DFT results

| formula | symmetry | theory | result |
|---|---|---|---|
| SrPdO₂ | #123 | GGA-PBEsol | cell volume (4 atoms) 55.43 Å³ |
| L12 ZrPt₃ | #221 | WC | conventional cell volume 64.29 Å³; number of formula units Z 1 |